First-principles data

At the r2SCAN+rVV10 level, double perovskite Ba2ScTaO6 shows a magnetic moment of 0.00 μB/formula unit.
According to r2SCAN+rVV10, GdSbI6 [C2] has a magnetic moment of 7.00 μB/formula unit.
According to MS-B86bl, TaCoNi2Al4 [P4/mmm] (remark: another spin order may be lower) has a magnetic moment of 1.15 μB/formula unit.
At the r2SCAN level, CoIn2MnO6 [P2_1/c] shows a magnetic moment of 6.0 μB/formula unit.
At the r2SCAN+rVV10 level, TlPaOCl4 [C2/m] shows a magnetic moment of 0.00 μB/formula unit.
At the r2SCAN level, Pd6As [P4/mmm] shows a magnetic moment of 0.00 μB/formula unit.
At the r2SCAN level, Ba2Cu2MnO2Se2 [I4/mmm] (remark: other calculations of this phase find no net moment) shows a magnetic moment of 4.94 μB/formula unit.
At the r2SCAN level, EuGaSnH [P3m1] (remark: the magnetic order is undecided) shows a magnetic moment of 7.0 μB/formula unit.